formula, symmetry, theory, result
Bi2Ba, C2/m, r2SCAN+rVV10, Vzz at the Ba nucleus 3.32 ×10²¹ V/m²; asymmetry parameter of the electric field gradient at Ba 0.94; Ba NQCC (absolute value) 18.9 MHz; Ba NQR frequency ν_NQR (highest line) 10.8 MHz
CaYIn2, P4/mmm, r²SCAN, Vzz at the In nucleus -0.29 ×10²¹ V/m²; asymmetry parameter of the electric field gradient at In 0.00; In NQCC (absolute value) 5.40 MHz; In NQR frequency ν_NQR (highest line) 0.900 MHz
ScRu3B4, Cmcm, r²SCAN, Vzz at the Sc nucleus 2.85 ×10²¹ V/m²; asymmetry parameter of the electric field gradient at Sc 0.52; Sc NQCC (absolute value) 15.2 MHz; Sc NQR frequency ν_NQR (highest line) 3.16 MHz
Ag2EuBaS2F2, P4mm, r²SCAN, Vzz at the Ag nucleus 1.22 ×10²¹ V/m²; asymmetry parameter of the electric field gradient at Ag 0.80; Vzz at the Ba nucleus -0.71 ×10²¹ V/m²; asymmetry parameter of the electric field gradient at Ba 0.00; Ba NQCC (absolute value) 4.03 MHz; Ba NQR frequency ν_NQR (highest line) 2.01 MHz
C2H6N4NaO4P, C2/c, r2SCAN+rVV10, Vzz at the P nucleus -6.67 ×10²¹ V/m²; asymmetry parameter of the electric field gradient at P 0.40
RhNiO2, Pmmm, r2SCAN+U, Vzz at the O nucleus -1.77 ×10²¹ V/m²; asymmetry parameter of the electric field gradient at O 0.43; O NQCC (absolute value) 1.10 MHz; O NQR frequency ν_NQR (highest line) 0.318 MHz
Dy2Mo3O10(SeO3)2·H2O, P21/m, r²SCAN, Vzz at the H nucleus 3.50 ×10²¹ V/m²; asymmetry parameter of the electric field gradient at H 0.15; H NQCC (absolute value) 0.242 MHz; H NQR frequency ν_NQR (highest line) 0.191 MHz
Nb9O25P, C2, r²SCAN, Vzz at the P nucleus 1.78 ×10²¹ V/m²; asymmetry parameter of the electric field gradient at P 0.00
AuAgCl6, C2/m, r2SCAN+rVV10, Vzz at the Ag nucleus 17.7 ×10²¹ V/m²
SnPd4SrP2, P4/mmm, r²SCAN, Vzz at the Sr nucleus -2.69 ×10²¹ V/m²; asymmetry parameter of the electric field gradient at Sr 0.00; Sr NQCC (absolute value) 19.8 MHz; Sr NQR frequency ν_NQR (highest line) 3.31 MHz; Vzz at the Sn nucleus 1.08 ×10²¹ V/m²; asymmetry parameter of the electric field gradient at Sn 0.00
Mn2MoWP4, P-6m2, r²SCAN, Vzz at the W nucleus -10.4 ×10²¹ V/m²; asymmetry parameter of the electric field gradient at W 0.00; Vzz at the Mo nucleus -3.00 ×10²¹ V/m²; asymmetry parameter of the electric field gradient at Mo 0.00; Mo NQCC (absolute value) 1.60 MHz; Mo NQR frequency ν_NQR (highest line) 0.479 MHz
TiV(PO4)3, R3c, r²SCAN, Vzz at the Ti nucleus 1.29 ×10²¹ V/m²; asymmetry parameter of the electric field gradient at Ti 0.00; Ti NQCC (absolute value) 7.69 MHz; Ti NQR frequency ν_NQR (highest line) 1.65 MHz; Vzz at the V nucleus 0.78 ×10²¹ V/m²; asymmetry parameter of the electric field gradient at V 0.00